DFT results

r2SCAN meta-GGA predicts that Sc2Ni3Si (space group P63/mmc) has a cell volume of 163.4 Å³, a number of atoms in the cell of 12 and a volume per atom of 13.62 Å³.
SCAN predicts that NaLi₂YP₂ (space group P3̄m1) has a cell volume of 104.9 Å³ and a number of atoms in the cell of 6.
r2SCAN meta-GGA gives Sr₄YbS₅ (space group I4/m) a cell volume (Z = 2) of 528.4 Å³ and a volume per atom of 26.42 Å³.
PET-OMat-S (machine-learned potential) gives HfCrC₂ (space group P4/mmm) (remark: not the ground state) a cell volume of 43.51 Å³, a number of atoms in the cell of 4 and a volume per atom of 10.88 Å³.
r²SCAN+D3(BJ)-ATM gives anatase titanium dioxide (space group I4₁/amd) a cell volume of 136.0 Å³ and a number of formula units Z of 4.
revPBE+D3 predicts that iron pyroborate (space group P1̄) (remark: D3 may have made this false) has a cell volume (18 atoms) of 176.2 Å³.
DFT (PBEsol) predicts that MnAu₁₄Sn (space group P4/mmm) has a cell volume of 275.2 Å³ and a number of formula units Z of 1.
r2SCAN meta-GGA gives SrAuSi₃ (space group I4mm) a cell volume (10 atoms) of 194.1 Å³ and a volume per atom of 19.41 Å³.
r2SCAN meta-GGA predicts that LaSnH (space group Cmcm) has a cell volume of 256.0 Å³ and a number of atoms in the cell of 12.
r2SCAN meta-GGA predicts that Fe2N (space group P-1) has a cell volume (Z = 4) of 122.6 Å³.
r²SCAN+U predicts that Ni₃MoO₆ (space group R3) has a cell volume (hexagonal axes, Z = 3) of 307.8 Å³.
PET-OMAD-S (machine-learned potential) predicts that Ti₂Nb₂CN₃ (space group Pmmm) has a cell volume (8 atoms) of 81.07 Å³.